Computed values

As2O3 in R3m, No. 160
functional: HSE06+D3
unit-cell volume (hexagonal axes, Z = 3): 277.0 Å³

Pb6Cd2TeSSe6 in I4mm
functional: SevenNet-0 (machine-learned potential)
unit-cell volume: 927.9 Å³
number of formula units Z: 2
volume per atom: 29.00 Å³